First-principles data

With r²SCAN, we obtain for Na2MgCrH6 (space group P4/mmm) a bare plasma frequency ω_pl of 2.66 eV, a square root of the mean-square Fermi velocity of 6.61 ×10⁵ m/s, a ρ_0 × λ of 48.0 ×10⁻¹⁶ Ω m², a smallest intraband plasma frequency of 0.10 eV, a largest principal plasma frequency of 3.26 eV and a product of bulk resistivity and mean free path (ρ_0λ) along the optimal axis of 32.0 ×10⁻¹⁶ Ω m².
Calculations on Li on the Mg site in double perovskite La2MgPtO6 (defect formation energy minimized over growth conditions) with r²SCAN with HSE06 band edges (remark: further charges may be stable) yield an E_f(q = -1, E_F = E_VBM) of 1.02 eV.